Calculated properties

PET-MAD-S 1.6 (machine-learned potential) gives SnSi2CGe2 (P3m1) a unit cell volume (6 atoms) of 116.7 Å³.
r2SCAN predicts that NbO(AsO4) (#9) has a unit cell volume (28 atoms) of 384.4 Å³.